Simulation summary

DFT (r2SCAN) gives Zn3Cd2HgTe6 (P3m1) a volume of the conventional unit cell (Z = 1) of 382.4 Å³.
MACE-MPA-0 (machine-learned potential) predicts that Mg2Pd2In3 (C2/m) has a volume of the conventional unit cell of 293.7 Å³, a number of atoms in the cell of 14 and a volume per atom of 20.98 Å³.
PET-MAD-S 1.6 (machine-learned potential) gives InYAl4N6 (P3m1) a volume of the conventional unit cell (Z = 1) of 149.2 Å³.
rev-vdW-DF2 predicts that CuCoP (F-43m) has a volume of the conventional unit cell (Z = 4) of 148.0 Å³.
PET-OMat-S (machine-learned potential) gives Ti2HfCN2 (Immm) a volume of the conventional unit cell (Z = 2) of 127.3 Å³.
DFT (r2SCAN) gives LaMg2Ag (Fm-3m) a volume of the conventional unit cell of 380.3 Å³, a number of atoms in the cell of 16 and a volume per atom of 23.77 Å³.
DFT (r2SCAN) gives Sn3GeSe4 (Imma) a volume of the conventional unit cell (32 atoms) of 879.2 Å³.
DFT (LDA) gives La2ScTiO6 (P4/mmm) a volume of the conventional unit cell (10 atoms) of 121.6 Å³ and a volume per atom of 12.16 Å³.
DFT-PBE gives zeta-Fe2N-type vanadium hemicarbide a volume of the conventional unit cell (12 atoms) of 131.0 Å³.
DFT (LDA) gives BaCaZn (I4mm) a volume of the conventional unit cell (Z = 2) of 187.4 Å³ and a volume per atom of 31.24 Å³.
DFT (r2SCAN) gives TaV3CN3 (P4mm) a volume of the conventional unit cell of 74.71 Å³ and a number of formula units Z of 1.
PET-MAD-S 1.6 (machine-learned potential) predicts that GaAl3NSb3 (Cm) has a volume of the conventional unit cell (16 atoms) of 374.9 Å³ and a volume per atom of 23.43 Å³.
DFT (LDA) gives Cs3H2F (Fmmm) a volume of the conventional unit cell of 638.2 Å³ and a number of formula units Z of 4.
GFN1-xTB (tight binding) gives Ga3AlN4 (Cm) a volume of the conventional unit cell of 408.6 Å³ and a number of formula units Z of 4.
DFT (r2SCAN) gives Hf2ZrGe2 (P4/mbm) a volume of the conventional unit cell of 190.0 Å³ and a number of formula units Z of 2.
DFT-PBEsol predicts that AlGaTeSe4 (I-4) has a volume of the conventional unit cell (14 atoms) of 352.0 Å³.